First-principles data

Q: What does SevenNet-0 (machine-learned potential) give for orthorhombic BaSbBr (Fmmm, #69)?
A: The unit cell volume is 933.2 Å³ and the number of formula units Z is 8.

Task: estimate the r2SCAN+rVV10 result for monoclinic BiCuInSe4 (C2/m, #12).
Answer: unit cell volume 2834 Å³, number of atoms in the cell 112 and volume per atom 25.30 Å³

Q: What does MACE-MPA-0 (machine-learned potential) give for tetragonal BaFe2As2?
A: The unit cell volume is 195.7 Å³ and the number of atoms in the cell is 10.

Task: estimate the mBEEF result for tetragonal BaTaRuAs2 (I-4m2, #119).
Answer: unit cell volume 221.5 Å³ and number of formula units Z 2

Q: What does r²SCAN give for tetragonal Ti2NbIn (P4/mmm, #123)?
A: The unit cell volume (Z = 1) is 72.64 Å³ and the volume per atom is 18.16 Å³.

Q: What does GGA-PBE give for monoclinic In2Ga2As3Sb (Cm, #8)?
A: The unit cell volume is 450.0 Å³ and the number of formula units Z is 2.

Task: estimate the LDA result for hexagonal RbAlSi (P6_3/mmc, #194).
Answer: unit cell volume (Z = 2) 171.7 Å³

Task: estimate the HSE06 result for ε-Hf3N2.
Answer: unit cell volume (hexagonal axes) 208.1 Å³ and number of formula units Z 3

Q: What does MACE-MPA-0 (machine-learned potential) give for B1 ErAs?
A: The unit cell volume is 192.4 Å³ and the number of atoms in the cell is 8.

Q: What does LDA give for tetragonal Y4HfRu (P4/mmm, #123)?
A: The unit cell volume is 149.1 Å³ and the number of formula units Z is 1.

Q: What does r2SCAN+rVV10 give for trigonal Ca3O2 (P-3m1, #164)?
A: The unit cell volume (5 atoms) is 89.70 Å³.

Q: What does GGA-PBEsol give for monoclinic In4AlSb5 (Cm, #8)?
A: The unit cell volume is 669.5 Å³, the number of formula units Z is 2 and the volume per atom is 33.47 Å³.

Q: What does SevenNet-0+D3(BJ) (machine-learned potential) give for tetragonal Zn2GeO4 (I-42m, #121)?
A: The unit cell volume (Z = 2) is 187.6 Å³ and the volume per atom is 13.40 Å³.

Task: estimate the rev-vdW-DF2 result for orthorhombic Ag3AsS4 (Pmn2_1, #31).
Answer: unit cell volume (16 atoms) 360.9 Å³

Q: What does PET-MAD-S 1.6 (machine-learned potential) give for zinc-blende SiGe?
A: The unit cell volume (8 atoms) is 171.3 Å³.

Task: estimate the r2SCANh result for Sr4Sn3O10 (Cmce).
Answer: unit cell volume 1030 Å³ and number of formula units Z 4

Q: What does rev-vdW-DF2 give for monoclinic PbAs2Te4 (Cm, #8)?
A: The unit cell volume is 418.3 Å³ and the number of atoms in the cell is 14.

Task: estimate the GGA-PBEsol result for trigonal ScAlN2 (P3m1, #156).
Answer: unit cell volume (4 atoms) 49.06 Å³

Q: What does rev-vdW-DF2 give for orthorhombic BaAu2Bi4 (Cmmm, #65)?
A: The unit cell volume (Z = 2) is 417.6 Å³.

Q: What does SevenNet-0 (machine-learned potential) give for monoclinic Ba2Cu2Cd2O5 (C2/m, #12)?
A: The unit cell volume (Z = 2) is 352.7 Å³.

Task: estimate the GGA-PBEsol result for monoclinic Sn2GeSi3C2 (Pm, #6).
Answer: unit cell volume 145.0 Å³ and number of formula units Z 1

Q: What does PET-OMat-S (machine-learned potential) give for V4Ge3Sn (R3m)?
A: The unit cell volume (hexagonal axes) is 447.4 Å³ and the number of formula units Z is 3.

Task: estimate the rev-vdW-DF2 result for monoclinic VSn2PtS8 (P2/m, #10).
Answer: unit cell volume 246.0 Å³ and number of formula units Z 1

Task: estimate the GGA-PBEsol result for orthorhombic BaSrSn2Se6 (Imm2, #44).
Answer: unit cell volume 569.2 Å³ and number of formula units Z 2